DFT results

| compound | symmetry | case | expt. | theory | result |
|---|---|---|---|---|---|
| LaGdCoAlO6 | Pc, monoclinic | - | - | r2SCAN+U | density 7.40 g/cm³; energy above competing phases 20 meV/atom |
| tin ruthenium sulfide SnRuS | P2_1/c, monoclinic | - | - | r2SCAN+rVV10 | density 7.74 g/cm³; cohesive energy 4.80 eV/atom |
| potassium silver titanium fluoride KAgTiF7 | P2_1, monoclinic | - | - | r2SCAN+U | density 3.63 g/cm³; energy above competing phases 19 meV/atom |
| Cs4Au2(CN)Cl | R3m, rhombohedral | - | - | r2SCAN+rVV10 | density 5.62 g/cm³; energy above competing phases 64 meV/atom; cohesive energy 3.50 eV/atom |
| Ta2Se | P4/nmm | - | - | DFT (PBE) | density 12.00 g/cm³; energy above competing phases 3 meV/atom; cohesive energy 6.75 eV/atom; states at Fermi level 0.77 per eV per atom |
| copper iodide CuI2 | P-3m1, trigonal | - | - | r2SCAN+rVV10 | density 6.03 g/cm³; cohesive energy 2.44 eV/atom; states at Fermi level 0.84 per eV per atom |
| BaFe2CmO5 | P4/mmm, tetragonal | - | - | r2SCAN+U | density 8.04 g/cm³; energy above competing phases 17 meV/atom |
| EuB2O2S2 | C2/c, monoclinic | - | - | r2SCAN meta-GGA | density 3.74 g/cm³; energy above competing phases 62 meV/atom; cohesive energy 5.72 eV/atom |
| PbPo6Te2 | P4/nmm, tetragonal | nonmagnetic calculation | - | r2SCAN meta-GGA | density 8.69 g/cm³; cohesive energy 2.35 eV/atom; states at Fermi level 0.36 per eV per atom |
| BaLaFe2ON3 | C2/m, monoclinic | - | - | r2SCAN meta-GGA | density 6.16 g/cm³; cohesive energy 5.18 eV/atom |
| (C4H7N)2(Br2) | C2/m | - | - | r2SCAN+D4 | density 1.68 g/cm³; energy above competing phases 273 meV/atom |
| lithium silicide Li7Si2 | P-3m1, trigonal | - | Li7Si2 (Pbam): density 1.292 g/cm³ | r2SCAN meta-GGA | density 1.31 g/cm³; cohesive energy 2.50 eV/atom; states at Fermi level 0.236 per eV per atom |
| magnesium zirconium fluoride MgZrF6 | R-3, rhombohedral | - | - | r2SCAN meta-GGA | density 3.12 g/cm³; cohesive energy 5.55 eV/atom |
| lithium nickel manganese oxide Li2NiMnO4 | I-4m2, tetragonal | - | - | r2SCAN+U | density 4.70 g/cm³; energy above competing phases 84 meV/atom; states at Fermi level 0.18 per eV per atom |
| magnesium manganese aluminum hydride MgMnAlH6 | F-43m, cubic | - | - | r2SCAN meta-GGA | density 3.12 g/cm³; cohesive energy 2.66 eV/atom |
| SrAgCd intermetallic | Imm2, orthorhombic | - | - | r2SCAN meta-GGA | density 6.24 g/cm³; energy above competing phases 10 meV/atom; cohesive energy 2.24 eV/atom; states at Fermi level 0.57 per eV per atom |
| NH4K3I4 | I-43m | - | - | r2SCAN+rVV10 | density 3.47 g/cm³; energy above competing phases 20 meV/atom; cohesive energy 2.97 eV/atom |
| beryllium zinc sulfide BeZnS2 | P-4m2, tetragonal | - | - | DFT (PBEsol) | density 3.464 g/cm³; mean distance to the nearest neighbour 2.170 Å; mean distance from Zn to its 4 nearest neighbours 2.297 Å; mean distance from Be to its 4 nearest neighbours 2.128 Å |
| thallium silver selenide TlAgSe | Pnma, orthorhombic | - | density 8.93 g/cm³ (TiNiSi type, X-ray diffraction) | vdW-DF-cx | density 9.14 g/cm³; energy above competing phases -17 meV/atom |
| calcium magnesium zinc nitride CaMgZnN2 | P2/m, monoclinic | - | - | r2SCAN meta-GGA | density 4.14 g/cm³; energy above competing phases -3 meV/atom; cohesive energy 3.75 eV/atom |
| Mg2RhAg intermetallic | Fm-3m, cubic | - | - | DFT (PBE) | density 6.50 g/cm³; energy above competing phases -21 meV/atom; cohesive energy 3.18 eV/atom; states at Fermi level 0.40 per eV per atom |
| Y2AlGe2 | P4/mbm | - | - | r2SCAN meta-GGA | density 5.51 g/cm³; energy above competing phases 24 meV/atom; cohesive energy 4.72 eV/atom; states at Fermi level 0.38 per eV per atom |
| barium lanthanum titanium oxide BaLaTi2O6 | P4/mmm, tetragonal | - | - | DFT (PBE) | density 6.11 g/cm³; energy above competing phases 10 meV/atom; cohesive energy 6.72 eV/atom; states at Fermi level 0.30 per eV per atom |
| scandium nickel antimonide Sc4NiSb4 | P-1, triclinic | - | - | r2SCAN meta-GGA | density 5.71 g/cm³; energy above competing phases 50 meV/atom; cohesive energy 4.46 eV/atom; states at Fermi level 0.20 per eV per atom |
| europium ruthenium phosphide EuRu2P2 | I4/mmm, tetragonal | - | - | r2SCAN meta-GGA | density 7.93 g/cm³; cohesive energy 5.38 eV/atom; states at Fermi level 0.43 per eV per atom |
| zinc telluride ZnTe | F-43m, cubic | -2.4% biaxial strain parallel to (001) | unstrained ZnTe (zincblende, F-43m): density 5.72 g/cm³ (300 K) | DFT (PBEsol) | density 5.871 g/cm³; mean distance to the nearest neighbour 2.609 Å; shortest distance from Te to its first shell of neighbours 2.609 Å; longest distance from Te to its first shell of neighbours 2.609 Å; strain normal to the (001) plane 2.760 % |
| manganese hafnium oxide MnHfO4 | P2/c, monoclinic | - | - | r2SCAN+rVV10 | density 8.17 g/cm³; energy above competing phases 49 meV/atom; cohesive energy 6.51 eV/atom |
| Pb2HoSbO6 | P21/c | - | - | r2SCAN meta-GGA | density 9.26 g/cm³; energy above competing phases 16 meV/atom |
| Ho3NSe3 | C2/c | - | - | r2SCAN meta-GGA | density 7.41 g/cm³; energy above competing phases -4 meV/atom |
| tantalum molybdenum boride TaMoB4 | P6/mmm, hexagonal | - | - | r2SCAN meta-GGA | density 9.93 g/cm³; cohesive energy 6.87 eV/atom; states at Fermi level 0.36 per eV per atom |
| SrNi2Ge2 | I4/mmm | - | - | r2SCAN meta-GGA | density 6.52 g/cm³; energy above competing phases -22 meV/atom; cohesive energy 4.29 eV/atom; states at Fermi level 0.59 per eV per atom |
| lithium barium bromide LiBaBr3 | R-3c, rhombohedral | - | - | r2SCAN+rVV10 | density 4.57 g/cm³; energy above competing phases 46 meV/atom; cohesive energy 3.84 eV/atom |